Computed values

- ordered Cd$_2$Si$_{0.5}$Ge$_{0.5}$O$_4$ [F-43m]: MACE-MPA-0 (machine-learned potential) conventional cell volume 702.6 Å³, number of atoms in the cell 56
- ordered Pt$_2$Ge$_{0.5}$Si$_{0.5}$ [P4/mmm]: MS0 volume of the conventional unit cell (6 atoms) 93.73 Å³
- Ca$_6$S$_5$ [C2/m]: MACE-MPA-0+D3(BJ) (machine-learned potential) unit cell volume (Z = 2) 532.3 Å³, volume per atom 24.20 Å³
- LaAlO$_3$ (LAO) [P3m1]: MACE-MPA-0 (machine-learned potential) unit cell volume (5 atoms) 69.20 Å³
- Cs$_3$VTe$_4$ [Pnma]: PBEsol volume of the unit cell 1375 Å³, number of atoms in the cell 32
- Ir$_3$Si$_2$Al [P4/mmm]: r2SCAN-L unit cell volume 81.09 Å³, number of formula units Z 1
- In$_2$Ga$_3$YN$_6$ [P3m1]: PBEsol volume of the unit cell (Z = 1) 165.3 Å³
- SrPdBi$_2$O$_6$ [R3]: MACE-MPA-0 (machine-learned potential) unit cell volume (hexagonal axes, 30 atoms) 465.0 Å³
- Mg$_2$ScNbO$_6$ [Fm-3m]: BEEF-vdW unit cell volume (Z = 4) 511.1 Å³
- Pd$_5$Cu$_4$Au$_4$ [I4/m]: r2SCAN volume of the conventional unit cell 383.0 Å³, number of formula units Z 2
- PbSnSSe [P2/m]: GAM volume of the conventional unit cell (Z = 2) 237.7 Å³
- Ti$_5$Co$_2$ [C2/c]: HSEsol unit-cell volume (Z = 4) 412.0 Å³, volume per atom 14.71 Å³
- SrCuAgGeS$_3$Se [P1]: PET-OMAD-S (machine-learned potential) unit cell volume 169.3 Å³, number of formula units Z 1, volume per atom 21.17 Å³
- FeCoNi2 [R3m]: MEAM (force field) unit cell volume (hexagonal axes) 271.3 Å³, number of formula units Z 6
- LiAgPbN2 [P-4m2]: PBEsol volume of the conventional unit cell 73.90 Å³, number of formula units Z 1
- YRu$_2$P$_2$ [I4/mmm]: r2SCAN volume of the unit cell 155.6 Å³, number of atoms in the cell 10